First-principles data

Rb2Pb(SeO4)2 (R-3m), holes
functional: r2SCAN with spin–orbit coupling
Seebeck coefficient at 300 K (doping 1e+18 per cm³): 722 μV/K
Seebeck coefficient at 300 K (doping 1e+19 per cm³): 524 μV/K
Seebeck coefficient at 300 K (doping 1e+20 per cm³): 326 μV/K
Seebeck coefficient at 300 K (doping 1e+21 per cm³): 131 μV/K